First-principles data

| Formula | Space group | Functional | Remark | Heat of formation [eV atom⁻¹] |
|---|---|---|---|---|
| GeSi10C | P3m1, trigonal | LAK | - | 0.19 |
| HfZrN | P2/m | HSE06 hybrid DFT | - | -1.30 |
| Na3SnBi2 | Pmma | r2SCAN+rVV10 | - | -0.33 |
| CoGaSb2 | Cmcm, orthorhombic | r2SCAN+rVV10 | - | 0.21 |
| NaBa4U3O12 | Im-3m, cubic | r2SCAN+U | - | -3.35 |
| CaAuCu4 | F-43m | vdW-DF2 | doubtful: it includes the strain energy of another functional's geometry | -0.24 |
| HfZrRh | I4mm, tetragonal | r2SCAN meta-GGA | - | -0.62 |
| CsTlGeBr4 | I4mm, tetragonal | r2SCAN+rVV10 | - | -1.10 |
| Ag3BiO4 | I-42m | r2SCAN meta-GGA | - | -0.34 |
| MnGaIrO6 | C2/c, monoclinic | r2SCAN+U | - | -1.44 |
| Hf4Ga2CN | P-3m1, trigonal | r2SCAN meta-GGA | - | -1.04 |
| CdOI2 | P-3, trigonal | r2SCAN+rVV10 | - | -0.63 |